Simulation summary

According to HSE06, the (010) surface of TaSn2 in Fddd (9.8 Å film) has a calculated energy gap of 0.0 eV.